Calculated properties

Within r²SCAN+rVV10, a (210)-oriented As₄S₃ surface in Pnma, No. 62 is found to have a surface energy per unit area of 0.17 J/m^2.

MgYAu2Cd2 in P-3m1 (+1% biaxial strain in the (0001) plane) was studied in PET-MAD-S 1.6 (machine-learned potential), where its lowest Γ-point phonon frequency excluding acoustic modes (imaginary reported as negative) equals 46.64 cm⁻¹.

Sr3Ni4P4 in Immm was studied in r²SCAN, where its elastic modulus c11 equals 198 GPa, its elastic modulus c12 equals 52.0 GPa, its elastic modulus c13 equals 75.9 GPa, its elastic modulus c22 equals 141 GPa, its elastic modulus c23 equals 59.9 GPa and its elastic modulus c33 equals 150 GPa.

Within HSE, BaCdOSe in P6₃mc, No. 186 is found to have a computed minimum vertical band gap of 2.615 eV.

Al₂AsGaInSb₃ in Cm, No. 8 was studied in r²SCAN, where its E_form equals -0.28 eV per atom.

Ac₃N₆P₂Tm in P3̄m1, No. 164 was studied in r²SCAN shifted to the HSE06 gap (remark: 4f levels left out), where its computed absorption onset relative to the band gap equals 0.31 eV, its direct absorption edge (α = 10 μm⁻¹) equals 2.93 eV, its direct-transition absorption coefficient α(589 nm) equals 0.00 per μm and its ideal solar cell efficiency for a 0.5 μm thick absorber with direct absorption only equals 14.1 %.

BaCdO₂ in P3₁21, No. 152 was studied in PET-OMat-S (machine-learned potential) (remark: without LO-TO splitting), where its highest optical phonon frequency at Γ equals 505 cm⁻¹.

Within HISS, Co₂Fe₂NiPt in P3̄m1, No. 164 is found to have a computed electronic band gap of 0.00 eV.

HfVPd14 in P4/mmm was studied in r²SCAN, where its V magnetic moment equals 1.62 μ_B.

Within r²SCAN, a neutral O vacancy in Ba2IrO4 in P4/mmm (28-atom cell) (remark: not the ground state) is found to have an average outward displacement of the defect's nearest neighbors of 0.377 Å and a largest atomic shift in the host crystal of 0.417 Å.

GePbSe₂Sn₂Te₂ in Pm, No. 6 was studied in rVV10, where its hole effective mass m_h* harmonically averaged over directions equals 0.327 m0, its Voigt–Reuss–Hill shear modulus equals 12.59 GPa, its Young's modulus E in the Hill approximation equals 32.49 GPa, its ω_max(Γ) of the simulation cell equals 172.7 cm⁻¹ and its Poisson's ratio from the Hill-averaged bulk and shear moduli equals 0.290.

C₇H₃BrFNO₃ in P2₁, No. 4 was studied in r²SCAN+rVV10, where its EFG tensor eigenvalue V_zz for N equals -2.07 ×10²¹ V/m², its electric field gradient asymmetry η at the nitrogen nucleus equals 0.25, its N quadrupolar coupling constant C_Q (absolute value) equals 1.02 MHz, its highest-frequency N NQR line equals 0.831 MHz, its EFG tensor eigenvalue V_zz for Br equals 79.4 ×10²¹ V/m² and its electric field gradient asymmetry η at the bromine nucleus equals 0.15.